{"formula": "rhombohedral P1 S1 Tb2", "sg": "R-3m, #166", "xc": "r²SCAN", "difference in %R between polarizations (λ = 555 nm) [points]": 2}
{"formula": "monoclinic Br1 Rh1 Se1", "sg": "C2/m, #12", "xc": "r2SCAN+rVV10 shifted to the HSE06 gap", "static index of refraction (electronic only)": 3.08, "high-frequency relative permittivity": 9.49, "RI at 589 nm": 3.84, "birefringence Δn at long wavelengths": 0.465, "birefringence value (Δn) at λ = 589 nm": 0.528, "absorption threshold for vertical transitions at α = 1 μm⁻¹ [eV]": 1.99}
{"formula": "orthorhombic S3 Sc1 Y1", "sg": "Fddd, #70", "case": "(001) facet", "xc": "r²SCAN", "surface energy σ [J m⁻²]": 0.63}
{"formula": "tetragonal Au1 Nb8", "sg": "I4/mmm, #139", "xc": "r²SCAN", "imaginary part of the interband dielectric function at 3 eV": 18, "imaginary part of the interband dielectric function at 5 eV": 14}
{"formula": "cubic Ga1 Ni1 Pt1 Ti1", "sg": "F-43m, #216", "xc": "r²SCAN", "3d-projected local density of states at the Fermi level per eV per titanium atom": 1.20, "3d-projected local density of states at the Fermi level per eV per nickel atom": 1.01, "5d-projected local density of states at the Fermi level per eV per platinum atom": 0.35, "4s-projected local density of states at the Fermi level per eV per gallium atom": 0.036, "4p-projected local density of states at the Fermi level per eV per gallium atom": 0.34}
{"formula": "tetragonal As1 Cs1 Mn1", "sg": "P4/nmm, #129", "case": "Sb_Mn center, substituted fraction x = 1/8", "xc": "HSE", "remark": "doubtful: it includes the strain energy of another functional's geometry", "substitutional energy [eV]": 1.35}
{"formula": "SrB6", "sg": "Pm-3m", "xc": "r²SCAN", "imaginary part of the interband dielectric function at 3 eV": 6.2, "imaginary part of the interband dielectric function at 5 eV": 7.4}
{"formula": "tetragonal La2Pd2O5(110) with a cubic Pt(111) overlayer", "xc": "r2SCAN+rVV10 with HSE06 band edges", "remark": "this method failed a lab check: a barrier's change between two metals on one substrate", "electron Schottky barrier [eV]": 1.23, "hole Schottky barrier [eV]": 1.63}